DFT results

| formula | symmetry | theory | result |
|---|---|---|---|
| monoclinic AgAu$_2$SI | P2$_1$ | HSE06 | calculated smallest direct band-gap energy E$_g$,dir 1.91 eV |
| orthorhombic NaLiTe | Pnma | HSE06 | calculated smallest direct band-gap energy E$_g$,dir 3.17 eV |
| hexagonal K$_3$Ba$_3$SbP$_2$ | P$\bar{6}$2m | HSE06 | calculated smallest direct band-gap energy E$_g$,dir 1.19 eV; calculated SOC-corrected band gap 1.18 eV |
| monoclinic Li$_8$Hg$_3$S$_7$ | C2/m | HSE06 | calculated smallest direct band-gap energy E$_g$,dir 2.94 eV |
| tetragonal CsLu(CO$_3$)$_2$ | I$\bar{4}$m2 | HSE06 | calculated smallest direct band-gap energy E$_g$,dir 7.02 eV; crystallographic density D$_x$ 4.15 g/cm3; signed distance to the hull of all other phases (positive above) 10 meV per atom |
| hexagonal SrBeSiO$_4$ | P6$_3$ | HSE06 | calculated smallest direct band-gap energy E$_g$,dir 6.32 eV |
| tetragonal LuBi$_2$O$_4$Cl | P4/mmm | HSE06 | calculated smallest direct band-gap energy E$_g$,dir 2.84 eV; crystallographic density D$_x$ 8.74 g/cm3 |
| KNaCdTe2 | C2/m | PBE | calculated smallest direct band-gap energy E$_g$,dir 1.63 eV |